Cs4Au2HI (space group Cmcm) by r2SCAN+rVV10 → mean Bader charge (Cs) 0.77 e, mean Bader charge (Au) -0.77 e, mean Bader charge (H) -0.74 e, mean Bader charge (I) -0.80 e
O13 Sr5 V3 (space group P63/m) by DFT-r2SCAN → mean Bader charge (Sr) 1.67 e, mean Bader charge (V) 2.22 e, mean Bader charge (O) -1.15 e
La1 Sc1 Y1 (space group P4/nmm) by DFT-r2SCAN → mean Bader charge (La) 0.03 e, mean Bader charge (Y) 0.43 e, mean Bader charge (Sc) -0.46 e
P1 S12 Zr7 (space group R-3) by DFT-r2SCAN → mean Bader charge (Zr) 2.13 e, mean Bader charge (P) -1.66 e, mean Bader charge (S) -1.11 e
CaCoPtGe2 (space group I-4m2) by DFT-r2SCAN → mean Bader charge (Ca) 1.43 e, mean Bader charge (Co) 0.03 e, mean Bader charge (Pt) -1.13 e, mean Bader charge (Ge) -0.16 e
Mg1 Pd5 Y4 (space group P4/mmm) by DFT-r2SCAN → mean Bader charge (Y) 1.65 e, mean Bader charge (Mg) 1.55 e, mean Bader charge (Pd) -1.63 e
RbLu2CuSeS3 (space group Cmcm) by DFT-r2SCAN → mean Bader charge (Rb) 0.80 e, mean Bader charge (Lu) 1.99 e, mean Bader charge (Cu) 0.40 e, mean Bader charge (Se) -1.13 e, mean Bader charge (S) -1.35 e
Ge1 Hg2 P4 Si1 (space group I-4) by DFT-r2SCAN → mean Bader charge (Hg) 0.24 e, mean Bader charge (Ge) 0.79 e, mean Bader charge (Si) 2.10 e, mean Bader charge (P) -0.84 e